Computed values

r2SCAN+U run on monoclinic Ti2O3 (titanium oxide) (space group C2/m) finished: m_e* at 2° from c = 3.0 m_0, electron effective mass at 2° from the normal to the bc plane = 5.6 m_0, m_e* along b = 6.9 m_0
r2SCAN meta-GGA run on tetragonal Ba2Sc2O5 (barium scandium oxide) (space group P4/mmm) finished: m_n* parallel to the (001) plane = 0.74 m_0, electron effective mass along the c axis = 0.80 m_0
r2SCAN meta-GGA run on Pb2CuNpS5 (space group Cmc21) finished: m_e* along b = 2.0 m_0, electron effective mass m_e* along the a direction = 2.7 m_0, electron effective mass along the c axis = 22 m_0
r2SCAN meta-GGA run on BaMoO4 (space group Pnma) finished: m_e* along b = 5.0 m_0, electron effective mass m_e* along the a direction = 6.0 m_0, electron effective mass along the c axis = 11 m_0
r2SCAN+rVV10 run on monoclinic C14H20N4S (space group P2_1) finished: m_e* along b = 3.9 m_0, electron effective mass m_e* along the a direction = 19 m_0
r2SCAN+rVV10 run on monoclinic HgCd2S3 (mercury cadmium sulfide) (space group Cc) finished: electron effective mass at 16° from c* = 0.12 m_0, electron effective mass at 16° from the a axis = 0.12 m_0, m_e* along b = 0.12 m_0
r2SCAN meta-GGA run on monoclinic Y4Ga2O9 (yttrium gallium oxide) (space group P2_1/c) finished: m_e* along b = 0.48 m_0, electron effective mass at 21° from the normal to the bc plane = 0.51 m_0, electron effective mass m_e* at 6° to [10−1] = 0.52 m_0
r2SCAN meta-GGA run on sabinaite (Na4Zr2TiO4(CO3)4) finished: m_e* along b = 1.4 m_0, electron effective mass m_e* along the a direction = 6.5 m_0
r2SCAN+rVV10 run on monoclinic SnN2Se2 (space group C2/m) finished: electron effective mass m_e* along the a direction = 0.29 m_0, m_e* along b = 0.37 m_0, electron effective mass perpendicular to the ab plane = 8.6 m_0
r2SCAN+rVV10 run on triclinic C20H14Cl6Hg3N4 (space group P-1) finished: electron effective mass at 10° from c* = 0.47 m_0, electron effective mass at 4° from the a axis = 5.2 m_0
r2SCAN+rVV10 run on orthorhombic SrCaZnSb2 (strontium calcium zinc antimonide) (space group Cmc2_1) finished: electron effective mass m_e* along the a direction = 0.13 m_0, electron effective mass along the c axis = 0.67 m_0, m_e* along b = 0.91 m_0
r2SCAN+rVV10 run on monoclinic Cu2CdI2Br2 (space group P2) finished: electron effective mass m_e* at 4° to [101] = 0.27 m_0, electron mass transverse to that direction = 0.26 m_0